Mg2CoSn2 (No. 11) | r²SCAN | states at the Fermi level per eV per atom of its element (Co 3d) 0.96 | states at the Fermi level per eV per atom of its element (Sn 5s) 0.041 | states at the Fermi level per eV per atom of its element (Sn 5p) 0.38
LaNi2Ga5 (No. 71) | r²SCAN | states at the Fermi level per eV per atom of its element (La 5d) 0.40 | states at the Fermi level per eV per atom of its element (La 4f) 0.11 | states at the Fermi level per eV per atom of its element (Ni 3d) 0.35 | states at the Fermi level per eV per atom of its element (Ga 4s) 0.036 | states at the Fermi level per eV per atom of its element (Ga 4p) 0.21
BaAg2As2 (No. 139) | r²SCAN | states at the Fermi level per eV per atom of its element (Ba 5d) 0.34 | states at the Fermi level per eV per atom of its element (Ag 4d) 0.047 | states at the Fermi level per eV per atom of its element (As 4s) 0.060 | states at the Fermi level per eV per atom of its element (As 4p) 0.40
Cr5Mn (No. 12) | r²SCAN | states at the Fermi level per eV per atom of its element (Cr 3d) 0.46 | states at the Fermi level per eV per atom of its element (Mn 3d) 0.51
ScMgCd2 (Fm-3m) | r²SCAN | states at the Fermi level per eV per atom of its element (Sc 3d) 0.77 | states at the Fermi level per eV per atom of its element (Cd 4d) 0.009
CrFeAl (I4mm) | r²SCAN | states at the Fermi level per eV per atom of its element (Cr 3d) 0.90 | states at the Fermi level per eV per atom of its element (Fe 3d) 0.76 | states at the Fermi level per eV per atom of its element (Al 3p) 0.15
InSb2Se (No. 11) | r²SCAN+rVV10 | states at the Fermi level per eV per atom of its element (In 5s) 0.11 | states at the Fermi level per eV per atom of its element (In 5p) 0.079 | states at the Fermi level per eV per atom of its element (Sb 5s) 0.033 | states at the Fermi level per eV per atom of its element (Sb 5p) 0.21 | states at the Fermi level per eV per atom of its element (Se 4p) 0.17
Li2PaTi2S6 (No. 12) | r²SCAN | states at the Fermi level per eV per atom of its element (Pa 6d) 0.047 | states at the Fermi level per eV per atom of its element (Pa 5f) 0.48 | states at the Fermi level per eV per atom of its element (Ti 3d) 0.70 | states at the Fermi level per eV per atom of its element (S 3p) 0.038
ScCu4Zn (No. 216) | r²SCAN | states at the Fermi level per eV per atom of its element (Sc 3d) 0.78 | states at the Fermi level per eV per atom of its element (Cu 3d) 0.11 | states at the Fermi level per eV per atom of its element (Zn 3d) 0.005
La2Pd3Cu (No. 25) | r²SCAN | states at the Fermi level per eV per atom of its element (La 5d) 0.56 | states at the Fermi level per eV per atom of its element (La 4f) 0.050 | states at the Fermi level per eV per atom of its element (Pd 4d) 0.17 | states at the Fermi level per eV per atom of its element (Cu 3d) 0.11
CoNi (Pmmn) | r²SCAN | states at the Fermi level per eV per atom of its element (Co 3d) 0.51 | states at the Fermi level per eV per atom of its element (Ni 3d) 0.56
SrAgZn (Pnma) | r²SCAN | states at the Fermi level per eV per atom of its element (Sr 4d) 0.76 | states at the Fermi level per eV per atom of its element (Ag 4d) 0.034 | states at the Fermi level per eV per atom of its element (Zn 3d) 0.004
NbNi9Sb2 (No. 123) | r²SCAN | states at the Fermi level per eV per atom of its element (Nb 4d) 0.35 | states at the Fermi level per eV per atom of its element (Ni 3d) 0.47 | states at the Fermi level per eV per atom of its element (Sb 5s) 0.014 | states at the Fermi level per eV per atom of its element (Sb 5p) 0.39
Sr3Ge2Si2 (No. 12) | r²SCAN | states at the Fermi level per eV per atom of its element (Sr 4d) 0.24 | states at the Fermi level per eV per atom of its element (Ge 4s) 0.012 | states at the Fermi level per eV per atom of its element (Ge 4p) 0.20 | states at the Fermi level per eV per atom of its element (Si 3p) 0.28
IrIn (C2/m) | r²SCAN | states at the Fermi level per eV per atom of its element (Ir 5d) 0.72 | states at the Fermi level per eV per atom of its element (In 5s) 0.039 | states at the Fermi level per eV per atom of its element (In 5p) 0.16
LaYRu2Zn (No. 44) | r²SCAN | states at the Fermi level per eV per atom of its element (La 5d) 0.29 | states at the Fermi level per eV per atom of its element (La 4f) 0.056 | states at the Fermi level per eV per atom of its element (Y 4d) 0.30 | states at the Fermi level per eV per atom of its element (Ru 4d) 0.73 | states at the Fermi level per eV per atom of its element (Zn 3d) 0.018
Eu2PdSi3 (No. 191) | r²SCAN | states at the Fermi level per eV per atom of its element (Eu 5d) 0.30 | states at the Fermi level per eV per atom of its element (Eu 4f) 1.46 | states at the Fermi level per eV per atom of its element (Pd 4d) 0.15 | states at the Fermi level per eV per atom of its element (Si 3p) 0.23
Sc4ZnGaO (Cmcm) | r²SCAN | states at the Fermi level per eV per atom of its element (Sc 3d) 0.62 | states at the Fermi level per eV per atom of its element (Zn 3d) 0.009 | states at the Fermi level per eV per atom of its element (Ga 4s) 0.006 | states at the Fermi level per eV per atom of its element (Ga 4p) 0.27 | states at the Fermi level per eV per atom of its element (O 2p) 0.009
Y4As3Se (I4/mmm) | r²SCAN | states at the Fermi level per eV per atom of its element (Y 4d) 0.34 | states at the Fermi level per eV per atom of its element (As 4s) 0.002 | states at the Fermi level per eV per atom of its element (As 4p) 0.066 | states at the Fermi level per eV per atom of its element (Se 4p) 0.043
Sc2NbRu3 (No. 65) | r²SCAN | states at the Fermi level per eV per atom of its element (Sc 3d) 0.19 | states at the Fermi level per eV per atom of its element (Nb 4d) 0.25 | states at the Fermi level per eV per atom of its element (Ru 4d) 0.19
Mg2Ir12P7 (P-6) | r²SCAN | states at the Fermi level per eV per atom of its element (Ir 5d) 0.56 | states at the Fermi level per eV per atom of its element (P 3p) 0.18
La3As2Se (No. 164) | r²SCAN+rVV10 | states at the Fermi level per eV per atom of its element (La 5d) 0.44 | states at the Fermi level per eV per atom of its element (La 4f) 0.072 | states at the Fermi level per eV per atom of its element (As 4s) 0.001 | states at the Fermi level per eV per atom of its element (As 4p) 0.065 | states at the Fermi level per eV per atom of its element (Se 4p) 0.042
Rh5Pd (No. 65) | r²SCAN | states at the Fermi level per eV per atom of its element (Rh 4d) 1.51 | states at the Fermi level per eV per atom of its element (Pd 4d) 0.85
Y2IrPt3Si4 (No. 115) | r²SCAN | states at the Fermi level per eV per atom of its element (Y 4d) 0.58 | states at the Fermi level per eV per atom of its element (Ir 5d) 0.51 | states at the Fermi level per eV per atom of its element (Pt 5d) 0.20 | states at the Fermi level per eV per atom of its element (Si 3p) 0.25